{"formula": "AgYF4", "sg": "P4/mmm", "xc": "DFT-HSE06", "remark": "doubtful", "hole effective mass (harmonic mean over directions) [m0]": 6.559}
{"formula": "ZnInGaO4", "sg": "R3m", "case": "N on O's site, site 3a at 0 0 0.1", "xc": "DD-RSH-CAM", "no-phonon line energy for hole trapping by the defect in charge state -1 [eV]": 3.58, "Franck–Condon shift for hole capture at charge -1 [eV]": 1.11, "average vibrational quantum for hole capture by a center of charge -1 [meV]": 55, "lower limit of the Huang-Rhys parameter for hole capture at q = -1": 20.0, "classical barrier for nonradiative hole capture in charge state -1 [eV]": 1.37, "PL peak position for radiative hole capture by the -1 charge state [eV]": 2.46}
{"formula": "Ti6MnFe5", "sg": "#65", "xc": "DFT-r2SCAN", "absorption cross section per unit volume of a small sphere in water from 400 to 700 nm [μm²/μm³]": 6.5, "absorption cross section per unit volume of a small sphere in water from 700 to 1350 nm [μm²/μm³]": 2.2}
{"formula": "Na2AsS3", "sg": "#12", "xc": "DFT-HSE06", "calculated smallest direct gap [eV]": 3.25, "bandgap calculated with spin–orbit coupling (SOC) [eV]": 3.06}
{"formula": "Ta2NbPd", "sg": "P4/mmm", "xc": "r2SCAN+SOC", "average DOS within approximately ±0.2 eV of the Fermi level [states/eV per atom]": 0.908, "average vF [10⁵ m/s]": 3.601}
{"formula": "AcAu", "sg": "Cmcm", "xc": "DFT-r2SCAN", "formation energy from the elements [eV per atom]": -0.90}
{"formula": "CaP4O11", "sg": "#14", "xc": "DFT-r2SCAN", "rms displacement of Ca along the a axis at 298 K [Å]": 0.098, "square root of the b-axis mean-square displacement of Ca at 298 K [Å]": 0.099, "u_rms,∥c(Ca, 298 K) [Å]": 0.089, "rms displacement of P along the a axis at 298 K [Å]": 0.103, "square root of the b-axis mean-square displacement of P at 298 K [Å]": 0.093, "u_rms,∥c(P, 298 K) [Å]": 0.110}
{"formula": "Pd3Bi2S2", "sg": "#12", "xc": "r2SCAN + spin-orbit coupling", "remark": "The undoped crystal's own electrons and holes change the coefficient by 10 μV/K or more up to 10²¹ per cm³ at 300 K, up to 10²¹ at 600 K and up to 10²¹ at 900 K, and the second set's often at heavier doping and lower temperature too. Those values, of which some even have their sign reversed, hang on the overlap, and on giving electrons and holes the same relaxation time. r2SCAN can close a real gap. HSE06 gives these bands no gap", "intrinsic conductivity per relaxation time σ/τ at 300 K along the least conductive axis [×10¹⁸ per Ω m s]": 100, "intrinsic conductivity per relaxation time σ/τ at 600 K along the least conductive axis [×10¹⁸ per Ω m s]": 100, "intrinsic conductivity per relaxation time σ/τ at 900 K along the least conductive axis [×10¹⁸ per Ω m s]": 100}